{"compound": "RbGeI3", "space_group": "P2_12_12_1", "method": "r2SCAN+rVV10", "Rb-site V_zz [×10²¹ V/m²]": 1.76, "η_Q(Rb)": 0.70, "magnitude of the Rb quadrupole coupling constant [MHz]": 5.67, "Rb NQR frequency ν_NQR (highest line) [MHz]": 3.06, "Ge-site V_zz [×10²¹ V/m²]": -2.12, "η_Q(Ge)": 0.38}
{"compound": "Mn4Rh8Ga3Ge", "space_group": "R-3m", "method": "r2SCAN meta-GGA", "Ge-site V_zz [×10²¹ V/m²]": -0.72, "η_Q(Ge)": 0.00, "magnitude of the Ge quadrupole coupling constant [MHz]": 3.39, "Ge NQR frequency ν_NQR (highest line) [MHz]": 0.565}
{"compound": "C14H24F4N4Ti", "space_group": "P-1", "method": "r2SCAN+rVV10", "Ti-site V_zz [×10²¹ V/m²]": 5.10, "η_Q(Ti)": 0.21, "magnitude of the Ti quadrupole coupling constant [MHz]": 30.4, "Ti NQR frequency ν_NQR (highest line) [MHz]": 6.50}
{"compound": "NaCuNiF6", "space_group": "P-31c", "method": "r2SCAN+U", "Na-site V_zz [×10²¹ V/m²]": -0.25, "η_Q(Na)": 0.00, "magnitude of the Na quadrupole coupling constant [MHz]": 0.636, "Na NQR frequency ν_NQR (highest line) [MHz]": 0.318, "Cu-site V_zz [×10²¹ V/m²]": -0.164, "η_Q(Cu)": 0.00}
{"compound": "CaPbSiO5", "space_group": "C2/c", "method": "r2SCAN meta-GGA", "Si-site V_zz [×10²¹ V/m²]": -0.97, "η_Q(Si)": 0.81}
{"compound": "Sc2Pt3", "space_group": "Fdd2", "method": "r2SCAN meta-GGA", "Sc-site V_zz [×10²¹ V/m²]": -1.41, "η_Q(Sc)": 0.48, "magnitude of the Sc quadrupole coupling constant [MHz]": 7.52, "Sc NQR frequency ν_NQR (highest line) [MHz]": 1.57}
{"compound": "Sr3MnSn2O9", "space_group": "P-3m1", "method": "r2SCAN+U", "Mn-site V_zz [×10²¹ V/m²]": 0.33, "η_Q(Mn)": 0.03, "magnitude of the Mn quadrupole coupling constant [MHz]": 2.66, "Mn NQR frequency ν_NQR (highest line) [MHz]": 0.797, "Sn-site V_zz [×10²¹ V/m²]": -0.38, "η_Q(Sn)": 0.03}
{"compound": "BaSi", "space_group": "Cmcm", "method": "r2SCAN meta-GGA", "Si-site V_zz [×10²¹ V/m²]": -2.63, "η_Q(Si)": 0.97}
{"compound": "NpIrAl4Si2", "space_group": "P4/mmm", "method": "r2SCAN meta-GGA", "Al-site V_zz [×10²¹ V/m²]": 3.36, "η_Q(Al)": 0.81, "magnitude of the Al quadrupole coupling constant [MHz]": 11.9, "Al NQR frequency ν_NQR (highest line) [MHz]": 3.25, "η_Q(Si)": 0.19}
{"compound": "LaRu2Zn2B", "space_group": "P4/mmm", "method": "r2SCAN meta-GGA", "La-site V_zz [×10²¹ V/m²]": -18.8, "η_Q(La)": 0.00, "magnitude of the La quadrupole coupling constant [MHz]": 93.4, "La NQR frequency ν_NQR (highest line) [MHz]": 20.0, "Ru-site V_zz [×10²¹ V/m²]": 12.8, "η_Q(Ru)": 0.52}
{"compound": "Mg2Ag3In", "space_group": "C2/c", "method": "r2SCAN meta-GGA", "Mg-site V_zz [×10²¹ V/m²]": 0.24, "η_Q(Mg)": 0.06, "magnitude of the Mg quadrupole coupling constant [MHz]": 1.16, "Mg NQR frequency ν_NQR (highest line) [MHz]": 0.349, "In-site V_zz [×10²¹ V/m²]": -2.90, "η_Q(In)": 0.86}
{"compound": "Ca3Ag(CO3)4", "space_group": "C2", "method": "r2SCAN meta-GGA", "Ag-site V_zz [×10²¹ V/m²]": -6.24, "η_Q(Ag)": 0.40}